Simulation summary

When a neutral vacancy on the Si sublattice in Pd₅SiSn (P4/mmm) (28-atom cell, from the pure elements) is calculated with r2SCAN+rVV10, the formation energy is 3.96 eV.
When a neutral vacancy on the N sublattice (3-fold site) in Mg₂N₄SrW (Pmn2₁) (32-atom cell, from the pure elements) is calculated with MS0 (remark: doubtful: it includes the strain energy of another functional's geometry), the formation energy is 3.72 eV.
We ran DFT-r2SCAN on a neutral vacancy on the Tm sublattice in C₂NiTm (Amm2) (Tm-rich) and found that its formation energy is 3.86 eV.
We ran DFT (LDA) on neutral antisite Mg on the Pb sublattice (next to 3 S and 3 Se) in Mg₂Pb₃S₄Se (C2/m) (30-atom cell, from the pure elements) (remark: doubtful: it includes the strain energy of another functional's geometry) and found that its formation energy is -1.26 eV.
When a neutral O vacancy in BaCoOS (Cmcm) (O-rich) is calculated with DFT-r2SCAN, the formation energy is 4.64 eV.
We ran rev-vdW-DF2 on a neutral P vacancy (site 4 of 4) in InAl4P4Sb (R3m) (40-atom cell, from the pure elements) (remark: doubtful: it includes the strain energy of another functional's geometry) and found that its formation energy is 3.08 eV.
We ran DFT-PBEsol on a neutral Sn vacancy in Zr4AuSnC2 (P-6m2) (32-atom cell, from the pure elements) and found that its formation energy is 2.92 eV.
When a neutral vacancy on the O sublattice in ordered Sn₀.₅Ge₀.₅O₂ (I4₁md) (O-rich) is calculated with DFT-r2SCAN, the formation energy is 4.32 eV.
When a neutral O vacancy (site 1 of 2) in CdO (Pmmn) (24-atom cell, Cd-rich) is calculated with DFT-r2SCAN, the formation energy is 0.43 eV.
When a neutral N vacancy in Y3Hf5N8 (R-3m) (N-rich) is calculated with DFT-r2SCAN, the formation energy is 4.12 eV.
When a neutral N interstitial in OSi₁₀Sr₁₀ (C2/m) (42-atom cell, from the pure elements) is calculated with PET-MAD-S 1.6 (machine-learned potential), the formation energy is -1.13 eV.
When a neutral vacancy on the Al sublattice in AlAu₄ (P2₁3) (Al-rich) is calculated with DFT-r2SCAN, the formation energy is 1.75 eV.
We ran r2SCAN+rVV10 on a neutral O interstitial in ordered Mg₀.₁₂₅Cd₀.₂₅Zn₀.₆₂₅O (Pm) (32-atom cell, from the pure elements) and found that its formation energy is 1.47 eV.
When a neutral vacancy on the Ta sublattice in lithiotantite (LiO₈Ta₃) (site 4e at 0.25 0.74 0.42, Ta-rich) is calculated with DFT-r2SCAN, the formation energy is 14.42 eV.
We ran SevenNet-l3i5 (machine-learned potential) on a neutral vacancy on the Cu sublattice (site 1 of 2) in AsCu₃Se₄ (Pmn2₁) (32-atom cell, from the pure elements) and found that its formation energy is 0.52 eV.
When a neutral vacancy on the Ir sublattice in IrNi₃Y₂ (R3̄m) (24-atom cell, from the pure elements) is calculated with DFT-PBEsol, the formation energy is 2.98 eV.